With DFT (r2SCAN), we obtain for AgBa2Sn in P21/m, no. 11 a lightness (L*) of 70, an a* value of 0.00, a b* (CIELAB color) of 2 and a colour coordinate C* (CIELAB) of 2.

Calculations on Br6KPb2Tl in R3, no. 146 with hybrid DFT (HSE06) (remark: without LO-TO splitting) yield a highest Γ-point phonon frequency of 145 cm^-1.

Calculations on PaRb4S8Y3 in R-3m, no. 166 with r2SCAN+rVV10 yield a Pa-site μ_spin magnitude (incl. SOC) of 0.99 μB and a net spin magnetic moment including spin–orbit interaction of 1.53 μB per formula unit.

Calculations on KLaS2(10-14) (R-3m) covered by GaAs(110) (F-43m) with r2SCAN+rVV10 with HSE06 band edges yield a valence-band offset (GaAs minus KLaS2) of 1.67 eV and a conduction-band offset (GaAs minus KLaS2) of -0.474 eV.

Calculations on ordered Ti0.5Zr0.5S1.75Se0.25 in P3m1, no. 156 with PET-OMat-S+D3(BJ) (machine-learned potential) yield an elastic constant C44 of 16.32 GPa and a Poisson's ratio ν_H in the Hill approximation of 0.221.

Calculations on La8CoRh5 in I-4 with DFT (r2SCAN) yield a Co-site V_zz of -8.11 ×10²¹ V/m², an EFG asymmetry (Co) of 0.00, an absolute value of eQV_zz/h at the cobalt nucleus of 82.3 MHz and a highest ν_NQR(Co) of 17.6 MHz.

Calculations on Al3Ti8 in C2/m, no. 12 with DFT (r2SCAN) yield a mean Bader atomic volume of titanium of 14.9 Å³ and a mean Bader atomic volume of aluminum of 21.6 Å³.

With r2SCAN+rVV10, we obtain for RaMnBi2 in I4/mmm a density of electronic states at ε_F of 0.16 per eV per atom.

With r2SCAN+SOC, we obtain for p-type transport in zinc-blende Ge0.5Si0.5 (remark: The undoped crystal's own electrons and holes change the coefficient by 10 μV/K or more up to 10¹⁹ per cm³ at 900 K, and the second set's often at heavier doping and lower temperature too. Those values hang on the gap, and on giving electrons and holes the same relaxation time. r2SCAN usually makes a gap too narrow. HSE06 gives these bands a gap of 1.04 eV) a Seebeck coefficient at 300 K and a carrier concentration of 1e+18 cm⁻³ of 427 μV/K, a Seebeck coefficient at 300 K and a carrier concentration of 1e+19 cm⁻³ of 240 μV/K, a Seebeck coefficient at 300 K and a carrier concentration of 1e+20 cm⁻³ of 104 μV/K and a Seebeck coefficient at 300 K and a carrier concentration of 1e+21 cm⁻³ of 31 μV/K.

With r2SCAN+rVV10 shifted to the HSE06 gap, we obtain for CuScSe2SrTe in Cmcm, no. 63 a calculated E_onset − E_g of 0.94 eV, a direct absorption edge (α = 10 μm⁻¹) of 2.39 eV, a direct-transition absorption coefficient α(589 nm) of 1.3 per μm and a maximum theoretical PV efficiency for a 0.5-micrometer-thick absorber (direct absorption only) of 19.6 %.

With vdW-DF3-opt1, we obtain for Rb4SeTe in R-3m (-2.4% biaxial strain in the (11-20) plane) a volume of 44.2 Å3/atom.

Calculations on Se3Zr(110) in Cmcm, no. 63 (top layer Se, then Se and Zr, from the bulk band edges) with hybrid DFT (HSE06) yield a surface ionization potential of 5.41 eV.

Calculations on GeLiLuNi in F-43m, no. 216 with PET-OMat-S (machine-learned potential) yield a polycrystalline longitudinal sound velocity of 4.350 km s⁻¹, a transverse elastic wave velocity in the polycrystal of 2.485 km s⁻¹ and a Debye temperature Θ_D from the average sound velocity of 334.1 K.

With r2SCAN+rVV10, we obtain for rock salt-type SrO(110) with a La(111) overlayer (remark: this method failed its lab check) an ideal work of separation (W_sep) of 1.54 J/m2, a work of adhesion (capped at twice the metal surface energy) of 1.54 J/m2 and a contact angle (CA) of 36 deg.

With HSE06+SOC, we obtain for p-type transport in AgO2Pd in P2/m, no. 10 a (S²σ/τ)_max at T = 300 K of 14 ×10¹⁰ W/(m K² s), a (S²σ/τ)_max at T = 600 K of 30 ×10¹⁰ W/(m K² s) and a (S²σ/τ)_max at T = 900 K of 43 ×10¹⁰ W/(m K² s).

Calculations on Cd2OS in I-42d, no. 122 with vdW-DF2 yield a ΔE_f of -1.04 eV/atom.